* YInS₂ [#160]: r2SCAN + SOC Seebeck coefficient at zero doping and T = 600 K 344 μV/K, Seebeck coefficient at zero doping and T = 900 K 266 μV/K